Simulation summary

Within LDA, ScCo2 [Fd-3m] (no spin) (remark: doubtful: it includes the strain energy of another functional's geometry) is found to have an E − E(FM start) of -16.07 meV per Co atom.